* face-centered cubic Pt: EAM (force field) cell volume (4 atoms) 62.84 Å³
* orthorhombic Pd2Co2Sr3BaN2 (Fmmm): HSE cell volume 836.8 Å³, number of atoms in the cell 40
* Y3HfAl8 (P3m1): BEEF-vdW cell volume (12 atoms) 233.5 Å³
* monoclinic Cd6Te4SSe (Cm): HSE cell volume (Z = 2) 777.5 Å³
* monoclinic CoYO3 (P21/m): r2SCAN+U cell volume (Z = 4) 227.2 Å³
* Mn6Ni16P7 (Fm-3m): GGA-PBE cell volume (116 atoms) 1318 Å³
* cubic SnCaLi2 (Fm-3m): GGA-PBE cell volume 334.7 Å³, number of formula units Z 4
* cubic Os3ReTi4 (Im-3m): r²SCAN cell volume 234.9 Å³, number of formula units Z 2, volume per atom 14.68 Å³
* tetragonal rutile VO2: PET-OMat-S (machine-learned potential) cell volume (6 atoms) 61.82 Å³
* orthorhombic Ag2BrCl (Cmmm): GGA-PBEsol cell volume 454.6 Å³, number of atoms in the cell 16, volume per atom 28.42 Å³
* Ca2TiCrO6 (P4/mmm): PET-OMat-S (machine-learned potential) cell volume 114.2 Å³, number of atoms in the cell 10
* gamma-MoC: GGA-PBE cell volume 20.97 Å³, number of atoms in the cell 2
* triclinic Mo6CuLi11O24 (P1): HSE cell volume (Z = 1) 582.1 Å³
* Ni2InTe (Pbcm): r²SCAN cell volume (Z = 4) 278.7 Å³, volume per atom 17.42 Å³
* TiSi2C3 (P3m1): r2SCAN+D3(BJ)-ATM cell volume 133.8 Å³, number of formula units Z 2
* tetragonal Al2ZnGeAs4 (I-42m): r²SCAN cell volume 363.5 Å³, number of formula units Z 2, volume per atom 22.72 Å³
* orthorhombic Cd3SeS2 (Cmc21): GGA-PBEsol cell volume (24 atoms) 616.5 Å³, volume per atom 25.69 Å³
* hexagonal FeMg2Rb3F9 (P63/mmc): PBE+U cell volume 453.3 Å³, number of atoms in the cell 30, volume per atom 15.11 Å³
* orthorhombic Ni2CuRbS4 (Cmmm): r²SCAN cell volume (16 atoms) 374.4 Å³
* tetragonal TiZrO4 (P4/nbm): GGA-PBE cell volume (12 atoms) 129.2 Å³
* tetragonal PtCoFe6 (P4/mmm): GGA-PBE cell volume 98.53 Å³, number of atoms in the cell 8, volume per atom 12.32 Å³
* orthorhombic Zn2SnSe3 (Immm): GGA-PBEsol cell volume (Z = 2) 249.2 Å³, volume per atom 20.77 Å³
* VW (Fd-3m): r²SCAN cell volume (16 atoms) 234.0 Å³
* CaB2C2 (I4/mcm): GGA-PBEsol cell volume 206.8 Å³, number of atoms in the cell 20
* TaPt2Ag (P4/mmm): r2SCAN+SOC cell volume 65.21 Å³, number of formula units Z 1
* MgNiPd2 (P4/mmm): r²SCAN cell volume 55.61 Å³, number of atoms in the cell 4
* monoclinic MnGeI4 (C2/m): r2SCAN+U+rVV10 cell volume 417.5 Å³, number of atoms in the cell 12, volume per atom 34.79 Å³
* rhombohedral GeC3Si12 (R3): GFN1-xTB (tight binding) cell volume (hexagonal axes, 48 atoms) 767.8 Å³, volume per atom 16.00 Å³
* hexagonal close-packed Mo: GGA-PBEsol cell volume (2 atoms) 31.17 Å³
* tetragonal SnTaTiHf (P4mm): r2SCAN+SOC cell volume 77.50 Å³, number of formula units Z 1, volume per atom 19.38 Å³
* Si3P4 (Fd-3m): MACE-MPA-0 (machine-learned potential) cell volume (Z = 8) 966.7 Å³
* trigonal Cu2GdNaP2 (P-3m1): r²SCAN cell volume (Z = 1) 108.6 Å³